Calculated properties

According to Eliashberg theory (on r2SCAN's linear response, with PBEsol's spin-orbit correction), Sc2HfN3 in Immm has a Sommerfeld coefficient γ (r2SCAN, SOC-corrected where applicable) of 3.30 mJ/(mol K²), a Tc (anisotropic Eliashberg, r2SCAN, any SOC correction included) of 0.1 K, a dimensionless e-ph coupling constant of 0.32, a superconducting Tc within the isotropic approximation to Eliashberg theory of 0.0 K, a product λ⟨ω²⟩ of EPC constant and mean square phonon frequency in r2SCAN, with any SOC correction of 842 meV² and a logarithmic average phonon frequency ω_log in r2SCAN, including any spin-orbit correction of 43.5 meV.
At the DFT (r2SCAN) level, CuLa2Rh4Sb3 in #115 shows a DOS(EF) of 0.45 per eV per atom.
According to DFT (r2SCAN), GaMg12Pd6 in #148 has a hyperbolic window width of 0.00 eV and a mean imaginary part of the interband dielectric function from 800 to 2500 nm of 48.
At the DFT (r2SCAN) level, TaPd4Cu3 in I4/mmm shows a single-crystal elastic constant C11 of 246 GPa, a single-crystal elastic constant C12 of 155 GPa, a single-crystal elastic constant C13 of 158 GPa, a single-crystal elastic constant C33 of 224 GPa, a single-crystal elastic constant C44 of 88.6 GPa and a single-crystal elastic constant C66 of 98.6 GPa.